Zr2AuGa3 [R-3m] (+2.4% biaxial strain in the (11-20) plane) was studied in r2SCAN, where its volume per atom equals 18 Å3/atom. Within r2SCAN+rVV10, Ag2SbBr5 [Cm, no. 8] is found to have an electric field gradient (EFG) V_zz at silver nuclei of -13.2 ×10²¹ V/m², an electric field gradient asymmetry η at the silver nucleus of 0.31, an electric field gradient (EFG) V_zz at antimony nuclei of -19.2 ×10²¹ V/m², an electric field gradient asymmetry η at the antimony nucleus of 0.10, a Sb quadrupolar coupling constant C_Q (absolute value) of 253 MHz and a highest NQR transition frequency for Sb of 75.7 MHz. The point defect Li_i in γ-WO3 was studied in r2SCAN with HSE06 band edges, where its (+/0) CTL above the VBM equals 2.90 eV and its (+/0) CTL below the CBM equals 0.00 eV. hexagonal niobium disilicide (0001) with a cubic iron(110) overlayer was studied in r2SCAN+rVV10, where its work of separation W_sep equals 4.77 J m-2, its shortest distance across the interface equals 2.38 Å and its ΔΦ (Fe relative to NbSi2) equals 0.81 eV. Within r2SCAN+rVV10, GeVTe4 [Cmc21, no. 36] is found to have a shortest Ge–V distance of 2.65 Å, a nearest-neighbour Te–Te distance of 2.67 Å and a shortest Ge–Te distance of 2.68 Å. Y8Si3PTe4 [R-3m] was studied in r2SCAN+rVV10, where its bare intraband plasma frequency ħω_p equals 2.70 eV, its minimum unscreened ħω_p over polarizations equals 2.42 eV, its energy of the lowest plasmon mode equals 0.69 eV, its optical transparency window width ΔE above the plasmon equals 0.00 eV, its opaque-surface solar absorptance α_sol equals 63 % and its daylight transmission at 10 nm thickness equals 42 %. A native vanadium interstitial in wakefieldite (YVO4) was studied in DD-RSH-CAM (remark: further charges may be stable), where its (4+/3+) CTL below the CBM equals 5.08 eV and its (3+/+) CTL below the CBM equals 3.53 eV. Within r2SCAN+rVV10, Sb3Te2S2 [C2/m, no. 12] is found to have an Im ε_inter at ħω = 3 eV of 18 and an Im ε_inter at ħω = 5 eV of 4.3. Within r2SCAN with HSE06 band edges, the point defect Ge_B in YBS3O12 [C2/c, no. 15] (in the growth regime where the defect forms most readily) is found to have an E_form (E_F at midgap) of 1.75 eV. Within r2SCAN, Sc2Mg3Al2 [Cmmm, no. 65] is found to have a mean Sc Bader volume of 14.4 Å^3, a mean Mg Bader volume of 21.3 Å^3 and a mean Al Bader volume of 27.5 Å^3. Within r2SCAN, Ba2IrO6 [Fm-3m, no. 225] is found to have a Fermi-level DOS including spin-orbit effects of 0.54 per eV per atom. Within r2SCAN, KSn3As3 [Pnma, no. 62] is found to have a r2SCAN band gap without spin-orbit coupling of 0.67 eV.